Calculated properties

crystal, symmetry, theory, result
bismuth tribromide, Cmcm, r²SCAN+D4, cell volume V (16 atoms) 481.6 Å³
ScTaAlAs, Pmmn, PET-OMAD-S (machine-learned potential), cell volume V 150.1 Å³; number of atoms in the cell 8
CaPtSi, Pnma, r2SCAN meta-GGA, cell volume V 223.4 Å³; number of formula units Z 4
WMoS3Se, P3m1, GFN1-xTB (tight binding), cell volume V 211.9 Å³; number of formula units Z 2
MoAlN2, I41/amd, DFT (PBEsol), cell volume V 147.2 Å³; number of formula units Z 4
germanium(IV) sulfide, P3121, HSE06 hybrid DFT, cell volume V 212.3 Å³; number of formula units Z 3
Mg2VO4, I41/amd, r²SCAN+U, cell volume V (Z = 4) 288.7 Å³; volume per atom 10.31 Å³
Y5GeTe4, I4/m, DFT (PBEsol), cell volume V (Z = 2) 549.5 Å³
NbWMoC3, Amm2, DFT (PBE), cell volume V 129.5 Å³; number of formula units Z 2
Bi2SSe2, R-3m, r²SCAN+D3(BJ), "cell volume V (hexagonal axes, 15 atoms) 419.6 Å³"
V2SiN2S2, P-6m2, MACE-MPA-0 (machine-learned potential), cell volume V (7 atoms) 81.91 Å³
V2OF5, C2, SevenNet-l3i5 (machine-learned potential), cell volume V (16 atoms) 220.6 Å³